DFT results

NaH2I (Pmmn, no. 59); r2SCAN+rVV10; calculated least direct gap with spin-orbit coupling 4.41 eV